First-principles data

r2SCAN, harmonic gives monoclinic CuGa15As15I (Cm) a ratio of the frequencies just above and just below the lowest phonon gap in r2SCAN (1 for a gapless spectrum) of 1, an E_ZPE (r2SCAN) of 32.3 meV/atom and a DFT (r2SCAN) vibrational entropy at T = 298 K of 1072 J/(mol K).

r2SCAN, harmonic predicts that tetragonal TiW4Si3 (I4/mcm) has a ratio of the frequencies just above and just below the lowest phonon gap in r2SCAN (1 for a gapless spectrum) of 1.05, an E_ZPE (r2SCAN) of 44.1 meV/atom and a DFT (r2SCAN) vibrational entropy at T = 298 K of 215.2 J/(mol K).

r2SCAN, harmonic gives monoclinic MgZn3S4 (C2) a ratio of the frequencies just above and just below the lowest phonon gap in r2SCAN (1 for a gapless spectrum) of 1, an E_ZPE (r2SCAN) of 38.0 meV/atom and a DFT (r2SCAN) vibrational entropy at T = 298 K of 237.6 J/(mol K).

r2SCAN, harmonic gives monoclinic Sc5S6 (C2/m) a ratio of the frequencies just above and just below the lowest phonon gap in r2SCAN (1 for a gapless spectrum) of 1.06, an E_ZPE (r2SCAN) of 43.3 meV/atom and a DFT (r2SCAN) vibrational entropy at T = 298 K of 276 J/(mol K).

r2SCAN+rVV10, harmonic gives boron subarsenide (B6As) a ratio of the frequencies just above and just below the lowest phonon gap in r2SCAN (1 for a gapless spectrum) of 1.04, an E_ZPE (r2SCAN) of 121.4 meV/atom and a DFT (r2SCAN) vibrational entropy at T = 298 K of 54.6 J/(mol K).

r2SCAN, harmonic predicts that cubic ScTc2 (Fd-3m) has a ratio of the frequencies just above and just below the lowest phonon gap in r2SCAN (1 for a gapless spectrum) of 1, an E_ZPE (r2SCAN) of 31.8 meV/atom and a DFT (r2SCAN) vibrational entropy at T = 298 K of 96.9 J/(mol K).

r2SCAN, harmonic predicts that trigonal LiHf3Re2 (P-3m1) has a ratio of the frequencies just above and just below the lowest phonon gap in r2SCAN (1 for a gapless spectrum) of 2.35, an E_ZPE (r2SCAN) of 31.6 meV/atom and a DFT (r2SCAN) vibrational entropy at T = 298 K of 210.6 J/(mol K).

r2SCAN, harmonic gives hexagonal LaPt3Be2 (P6/mmm) a ratio of the frequencies just above and just below the lowest phonon gap in r2SCAN (1 for a gapless spectrum) of 1.74, an E_ZPE (r2SCAN) of 39.6 meV/atom and a DFT (r2SCAN) vibrational entropy at T = 298 K of 197.4 J/(mol K).

r2SCAN, harmonic predicts that rhombohedral Co4GaGe3 (R3) has a ratio of the frequencies just above and just below the lowest phonon gap in r2SCAN (1 for a gapless spectrum) of 1.04, an E_ZPE (r2SCAN) of 36.8 meV/atom and a DFT (r2SCAN) vibrational entropy at T = 298 K of 228.0 J/(mol K).

r2SCAN, harmonic predicts that monoclinic BaSnIr2O6 (C2/m) has a ratio of the frequencies just above and just below the lowest phonon gap in r2SCAN (1 for a gapless spectrum) of 1.47, an E_ZPE (r2SCAN) of 65.2 meV/atom and a DFT (r2SCAN) vibrational entropy at T = 298 K of 208 J/(mol K).

harmonic phonons (r2SCAN, with PBEsol+U's Born charges) predicts that monoclinic SrFeTeO6 (C2) has a ratio of the frequencies just above and just below the lowest phonon gap in r2SCAN (1 for a gapless spectrum) of 1.01, an E_ZPE (r2SCAN) of 68.9 meV/atom, a DFT (r2SCAN) vibrational entropy at T = 298 K of 175.5 J/(mol K) and a harmonic phonon specific heat Cph at 298 K using the r2SCAN functional of 168.3 J/(mol K).

r2SCAN+rVV10, harmonic predicts that ScRuNOF6 (Aea2) has a ratio of the frequencies just above and just below the lowest phonon gap in r2SCAN (1 for a gapless spectrum) of 1.05, an E_ZPE (r2SCAN) of 68.9 meV/atom and a DFT (r2SCAN) vibrational entropy at T = 298 K of 223 J/(mol K).

r2SCAN+rVV10, harmonic gives tetragonal ScMgAl2 (P4/mmm) a ratio of the frequencies just above and just below the lowest phonon gap in r2SCAN (1 for a gapless spectrum) of 1, an E_ZPE (r2SCAN) of 43.0 meV/atom and a DFT (r2SCAN) vibrational entropy at T = 298 K of 98.0 J/(mol K).

r2SCAN, harmonic predicts that rhombohedral ScSnO2 (R-3m) has a ratio of the frequencies just above and just below the lowest phonon gap in r2SCAN (1 for a gapless spectrum) of 1.09, an E_ZPE (r2SCAN) of 53.0 meV/atom and a DFT (r2SCAN) vibrational entropy at T = 298 K of 96.8 J/(mol K).

r2SCAN+rVV10, harmonic predicts that hexagonal Mo3CoP4 (P63/mmc) has a ratio of the frequencies just above and just below the lowest phonon gap in r2SCAN (1 for a gapless spectrum) of 1.07, an E_ZPE (r2SCAN) of 52.5 meV/atom and a DFT (r2SCAN) vibrational entropy at T = 298 K of 172.8 J/(mol K).

r2SCAN, harmonic predicts that rhombohedral MgZr(BO3)2 (R-3) has a ratio of the frequencies just above and just below the lowest phonon gap in r2SCAN (1 for a gapless spectrum) of 1.25, an E_ZPE (r2SCAN) of 99.8 meV/atom and a DFT (r2SCAN) vibrational entropy at T = 298 K of 136 J/(mol K).